Computed values

At the hybrid DFT (HSE06) level, Ba3GaN3 (space group #176) shows a calculated band gap of 1.17 eV.
At the r2SCAN+rVV10 level, Fd-3m MgCu2(111) on R3m KNO3(11-20) (remark: this method failed a lab check: work of separation) shows a work of separation of 0.63 J/m².
According to r2SCAN+U shifted to the HSE06 gap, Fe2GaO4 (space group C2/c) has a calculated onset above band gap of 0.07 eV, an onset of direct absorption at 10 per μm of 1.20 eV, a direct absorption at 589 nm of 1.8 per μm and an efficiency of an ideal solar cell 0.5 μm thick by direct absorption of 29.2 %.
According to hybrid DFT (HSE06), Ga7Ti8SbO28 (space group P1) has a calculated band gap of 3.75 eV.
According to r2SCAN+rVV10, P2Ru2S (space group #36) has a net moment of 0.00 μB per atom.
According to TPSS, InTi (space group #51) has a density of states within about 0.4 eV of the Fermi level of 1.089 states/eV per atom.
At the r2SCAN+U level, CuFeO6Y2 (space group #14) shows an elastic constant (C44) of 113 GPa, an elastic constant (C55) of 84.3 GPa, an elastic constant (C66) of 89.7 GPa, an elastic constant (C15) of -1.4 GPa, an elastic constant (C25) of -2.0 GPa and an elastic constant (C35) of 4.1 GPa.
At the r2SCAN+rVV10 level, Cl2KRb (space group #166) shows a field gradient Vzz (Rb) of -1.23 ×10²¹ V/m², a field gradient's asymmetry (Rb) of 0.00, a quadrupole coupling size (Rb) of 3.96 MHz, a highest NQR line (Rb) of 1.98 MHz, a field gradient Vzz (K) of 0.41 ×10²¹ V/m² and a field gradient's asymmetry (K) of 0.00.